WC run on monoclinic Zr₂TaC₂ [C2/c] finished: density of states within about 0.2 eV of the Fermi level = 0.402 states/eV per atom
DFT-PBEsol run on triclinic CoPt₄Cu₅ [P1̄], (001) surface plane, t_film = 11.3 Å finished: density of states within about 0.2 eV of the Fermi level = 0.916 states/eV per atom, spin polarisation near the Fermi level = -46.10 %, largest spin moment on one atom = 1.923 μB
r2SCAN shifted to the HSE06 gap run on monoclinic Rb₂TiF₈ [C2/m] finished: onset of direct absorption at 1 per μm = 5.53 eV, calculated onset above band gap = 0.04 eV, onset of direct absorption at 10 per μm = 5.70 eV, direct absorption at 589 nm = 0.00 per μm, efficiency of an ideal solar cell 0.5 μm thick by direct absorption = 0.0 %
r2SCAN+rVV10 run on tetragonal Tl₂AgPdCl₆ [I4/m] finished: sizes of spin moments (with spin-orbit coupling, Pd) = 0.55 μB, net spin moment (with spin-orbit coupling) = 0.84 μB per formula unit
rigid-ion Morse (force field) run on phenacite-type Zn₂GeO₄, -1% [0001] uniaxial strain finished: energy relative to the unstrained cell = 0.636 meV/atom, uniaxial stress, positive in tension = -1.536 GPa
DFT-PBEsol run on orthorhombic ordered Cd₀.₂Hg₀.₈Se₀.₆S₀.₂Te₀.₂ [C222₁], -2% biaxial strain parallel to (010) finished: energy relative to the unstrained cell = 3.138 meV/atom, mean in-plane stress, positive in tension = -0.873 GPa
DFT-r2SCAN run on wolframite-type MgMoO₄, (001) surface plane, t_film = 7.3 Å finished: surface ionization energy = 7.44 eV
rev-vdW-DF2 run on Ti6Fe2Co3Ir [I4mm], -4.5% biaxial strain in the (110) plane finished: net moment = 0.03 μB/atom
DFT-r2SCAN run on rhombohedral LiLa₂FeO₆ [R3̄], point defect Zr_La, on 1 of 8 sublattice sites (remark: not the ground state) finished: net spin moment of the cell = 11 μB, largest spin moment on one atom = 2.391 μB
r2SCAN+rVV10 run on CuZn (110)/TaN-terminated Ta₂N (101̄1) finished: work of separation = 2.47 J/m², work of adhesion (at most twice the metal's surface energy) = 2.47 J/m², contact angle = 58.1 degrees, spacing = 1.91 Å
DFT-r2SCAN run on tetragonal HfTi₂O₆ [P4₂/mnm], (211) surface plane finished: surface energy = 0.98 J/m2
HSE06+SOC run on Sb4Se3 [R-3m] finished: undoped Seebeck coefficient (a, 300 K) = 35 μV/K, undoped Seebeck coefficient (a, 600 K) = 38 μV/K